DFT results

crystal, space group, case, method, remark, result
sodium silver selenide NaAgSe, #67, -, TM, doubtful: it relaxed to a cell whose proportions differ from the given one's by over 8%, hole effective mass (harmonic mean over directions) 1.104 m_0
"hexagonal Nb₅N₆(0001)/cubic indium antimonide (111)B, fit 2", -, -, r²SCAN+rVV10, -, shortest distance across the interface 2.59 angstrom; interface dipole potential -0.460 eV
Si₇C, #215, -, hybrid DFT (HSE06), -, volume 17.2 Å³ per atom
yttrium telluride YTe₅, #63, -, r²SCAN+rVV10, -, DOS(EF) 0.28 per eV per atom
Ca2MnGaSe5, Cmc21, -, DFT (r2SCAN), -, dNN(Ga–Se) 2.36 angstrom; dNN(Mn–Se) 2.59 angstrom; dNN(Ca–Se) 2.86 angstrom
Ni-Ag compound Ni₅Ag₃, #65, -, DFT (r2SCAN), -, volume 13.0 Å³ per atom
La-Ag-Ga compound LaAgGa₃, #107, -, DFT (r2SCAN), -, formation energy from the elements -0.54 eV per atom
Sr-Ag-In compound SrAgIn₂, #160, -, DFT (r2SCAN), -, calculated bandgap 0.00 eV
Ca2BN2H, Pnma, at 600 K, DFT (r2SCAN), -, cubic anharmonic force as a percentage of the harmonic force at classical thermal displacements 24; 100 × τ_4ph⁻¹/τ_total⁻¹ for heat-carrying modes 25; percentage of lattice thermal conductivity from wave-like tunnelling 21
Mn₃Se₄O₁₂, #2, -, r²SCAN+U+rVV10, -, exfoliation energy 22.4 meV Å⁻²; exfoliation energy without dispersion correction 8.7 meV Å⁻²
Ca(V₀.₃₇₅Sc₀.₆₂₅)₂O₄, #14, disordered solid solution, r²SCAN+U, -, formation energy from the elements -3.40 eV per atom
CuAuSb4, Fdd2, -, hybrid DFT (HSE06), -, formation energy from the elements 0.03 eV per atom
Pd₄PtNiLa₂B, #107, -, WC, -, density of states within about 0.4 eV of the Fermi energy 0.383 states/eV per atom
chalcostibite-type copper antimony diselenide, -, "Cu_Sb, growth conditions most conducive to defect formation", r²SCAN+rVV10 with HSE06 band edges, further charges may be stable, midgap formation energy 0.22 eV
GeH on GaTe, -, -, r²SCAN+rVV10 with HSE06 band edges, this method failed a lab check: barrier for holes, band offset VBM(GaTe) − VBM(GeH) -0.517 eV
TlPuO3, Fd-3m, -, r²SCAN+U, -, Pu local moment 2.80 μ_B; O local moment -0.07 μ_B
Y-Pd-In compound YPd₄In₈, #139, -, DFT (r2SCAN), -, average Y Bader charge 1.60 e; average Pd Bader charge -0.71 e; average In Bader charge 0.15 e
K2Ba3Hf2O5ClF5, P4/nmm, -, DFT (r2SCAN), -, magnetic moment 0.00 μ_B/atom
Ba₂OS, #166, -, r²SCAN+rVV10, -, occupation n_5p per Ba atom 6.0; mean energy of the filled barium 5p states measured from the valence band edge -11.40 eV; occupation n_2p per O atom 5.4; mean energy of the filled oxygen 2p states measured from the valence band edge -0.88 eV; occupation n_3p per S atom 5.5; mean energy of the filled sulfur 3p states measured from the valence band edge -0.81 eV
MgAg7In4, P-1, -, DFT (r2SCAN), -, plasma energy ħω_p 5.24 eV; RMS Fermi velocity 9.50 ×10⁵ m/s; interconnect figure of merit ρλ 18.4 ×10⁻¹⁶ Ω m²; smallest intraband plasma frequency 4.91 eV; maximum plasma energy ħω_p 5.79 eV; ρλ along the most favorable axis 15.6 ×10⁻¹⁶ Ω m²
KLiUSe3, P21/m, -, r²SCAN+rVV10, -, absolute local spin moment on U including SOC 1.86 μ_B; net spin moment with SOC 1.90 μB per formula unit
cubic perovskite UKO₃, -, "V_K×, in the potassium-rich limit", r²SCAN+U, -, change in total magnetization 1 μ_B
AuZr₄C₂S, #187, -, DFT (r2SCAN), -, bare Drude plasma energy 3.18 eV; lowest unscreened intraband plasma energy over electric-field directions 2.17 eV; energy of the lowest plasmon mode 17.21 eV; plasmonic FOM (−Re ε/Im ε) at 633 nm 0.05; fraction of incident sunlight absorbed by an opaque specimen 48 %; fraction of daylight transmitted by a 10-nm-thick film 38 %
Ca3Mg2Ag, P4/mmm, "(110) surface, 7.9 Å film", DFT (r2SCAN), -, density of states within about 0.2 eV of the Fermi energy 0.809 states/eV per atom
Ca₃Mn(SO₄)₂(OH)₆·3H₂O, #194, -, r²SCAN+U, -, largest local spin moment inside an integration sphere 2.68 μ_B; avg. spin splitting (VBM − 1 eV to VBM) 0.002 eV; mean spin splitting ⟨ΔEs⟩ of the empty bands (lowest 1 eV) 0.00 eV; energy of the most stable non-altermagnetic spin configuration with respect to the most stable altermagnetic one 0.0 meV per magnetic atom
MgCu4In, F-43m, -, DFT (r2SCAN), -, dimensionless electron–phonon coupling (EPC) strength λ 0.37; relative contribution of the three lowest phonon branches to λ 30 %; critical temperature for superconductivity 0.13 K; anisotropic Tc 0.15 K; superconducting transition temperature from the McMillan formula 0.15 K; critical temperature Tc estimated with the Allen–Dynes equation 0.15 K
cadmium lead fluoride CdPbF₆, #148, at 6 GPa, N12-SX, -, calculated bandgap 4.32 eV
Ti4Mn2SiC5, P63/mmc, "double counting: fixed, bands: r2scan, kelvin: 600", "r²SCAN+DMFT at 600 K with a fixed double counting, paramagnetic", -, "energy gap from paramagnetic DMFT 0.0 eV; max. long-lived local moment mz (DMFT, PM phase) 0.90 μ_B; largest single-axis instantaneous local moment from dynamical mean-field theory 2.08 μ_B"
nickel iridium sulfide Ni₂IrS₄, #74, -, DFT (r2SCAN), -, "occupation n_3d per Ni atom 8.6; nickel 3d band centre (filled states only, Fermi level at zero) -2.42 eV; occupation n_5d per Ir atom 7.5; iridium 5d band centre (filled states only, Fermi level at zero) -3.29 eV; occupation n_3p per S atom 4.5; sulfur 3p band centre (filled states only, Fermi level at zero) -4.46 eV"
Mg₂Si₂P₃Bi, #5, -, DD-RSH-CAM, -, calculated bandgap 1.41 eV
niobium iron boride NbFe₂B₄, #71, -, DFT (PBEsol), -, density of states within about 0.2 eV of the Fermi energy 0.613 states/eV per atom; spin polarization near the Fermi level -60.54 %; maximum site-projected spin moment 1.001 μ_B
magnesium phosphide MgP₂, #96, temp. 600 K, DFT (r2SCAN), -, cubic anharmonic force as a percentage of the harmonic force at classical thermal displacements 26; 100 × τ_4ph⁻¹/τ_total⁻¹ for heat-carrying modes 14; percentage of lattice thermal conductivity from wave-like tunnelling 5